Calculated properties

Crystal	Symmetry	System	Method	Remark	Result
Cu4SSeTe2	P3m1	-	MACE-MPA-0 (machine-learned potential)	-	lowest zone-center optical phonon frequency (negative if imaginary) 32.46 cm⁻¹
AlB$_{4}$N$_{5}$	I$\bar{4}$m2	-	PET-MAD-S 1.6 (machine-learned potential)	-	lowest zone-center optical phonon frequency (negative if imaginary) 263.3 cm⁻¹; isotropic average of the lattice thermal conductivity tensor at 300 K 272.7 W/m-K; κ$_{ph}$(300 K) perpendicular to the c axis 336.2 W/m-K; Tr(κ$_{L}$)/3 at 300 K with zero isotopic mass variance 321.8 W/m-K
intermetallic VNi$_{2}$Ag	P4/mmm	-	DFT-r2SCAN	-	lowest zone-center optical phonon frequency (negative if imaginary) 105.8 cm⁻¹
GeN$_{4}$SiZn$_{2}$	I$\bar{4}$	-	DFT (LDA)	-	lowest zone-center optical phonon frequency (negative if imaginary) 178.2 cm⁻¹
ordered In$_{0.5}$Ga$_{0.5}$Bi	P3m1	-	PET-MAD-S 1.6 (machine-learned potential)	metallic, and in good metals electrons carry most of the heat; the lattice part leaves out scattering by electrons, so may be too high	lowest zone-center optical phonon frequency (negative if imaginary) 20.67 cm⁻¹; isotropic average of the lattice thermal conductivity tensor at 300 K 6.224 W/m-K; κ$_{ph}$(300 K) perpendicular to the c axis 6.737 W/m-K; c-axis component of the lattice thermal conductivity tensor at 300 K 5.199 W/m-K; Tr(κ$_{L}$)/3 at 300 K with zero isotopic mass variance 6.245 W/m-K
yttrium scandium nitride (Y$_{5}$ScN$_{6}$)	C2/m	-	PET-MAD-S 1.6 (machine-learned potential)	-	lowest zone-center optical phonon frequency (negative if imaginary) 133.4 cm⁻¹; isotropic average of the lattice thermal conductivity tensor at 300 K 7.669 W/m-K; Tr(κ$_{L}$)/3 at 300 K with zero isotopic mass variance 7.670 W/m-K
Al$_{5}$N$_{2}$Sb$_{3}$	Imm2	-	PET-OMat-S (machine-learned potential)	-	lowest zone-center optical phonon frequency (negative if imaginary) 61.53 cm⁻¹
intermetallic Mg$_{3}$Cu$_{2}$In$_{2}$	R$\bar{3}$m	-	MACE-MPA-0 (machine-learned potential)	-	lowest zone-center optical phonon frequency (negative if imaginary) 57.42 cm⁻¹
YTeBr	Pmmn	+2% biaxial strain in the (001) plane, other dimensions held	r²SCAN+D3(BJ)	-	lowest zone-center optical phonon frequency (negative if imaginary) 50.31 cm⁻¹
magnesium tantalum germanide (MgTaGe)	P4/nmm	-	DFT-PBEsol	-	lowest zone-center optical phonon frequency (negative if imaginary) 125.7 cm⁻¹; basal-plane resistivity due to electron-phonon scattering at 300 K 14.38 micro-ohm cm; phonon-limited electrical resistivity ρ$_{c}$ at 300 K 151.7 micro-ohm cm; electron-phonon mass enhancement parameter λ 0.297; electronic mean free path at T = 300 K 9.502 nm
lutetium tantalate (LuTaO$_{4}$)	P2/c	-	HSE03	-	lowest zone-center optical phonon frequency (negative if imaginary) 84.72 cm⁻¹
InBiO4	P2/c	-	SOGGA11	-	lowest zone-center optical phonon frequency (negative if imaginary) 102.0 cm⁻¹
LaNiAl4Ge2	R-3m	-2% biaxial strain in the (0001) plane	MACE-MPA-0 (machine-learned potential)	-	lowest zone-center optical phonon frequency (negative if imaginary) 75.95 cm⁻¹
brownmillerite In$_{2}$O$_{5}$Sr$_{2}$	Ima2	+1.6% strain along the [100] axis, no transverse cell relaxation	DFT-r2SCAN	-	lowest zone-center optical phonon frequency (negative if imaginary) 52.38 cm⁻¹; mean clamped-ion dielectric constant 3.872; direction-averaged n(0) 1.968
Bi$_{2}$BrClO$_{2}$	-	ultrathin sheet, biaxially strained in plane by +2%	DFT (LDA)	-	lowest zone-center optical phonon frequency (negative if imaginary) 65.96 cm⁻¹
In5P4Sb	Cm	+3% uniaxial strain along [100]	DFT-r2SCAN	-	lowest zone-center optical phonon frequency (negative if imaginary) 45.02 cm⁻¹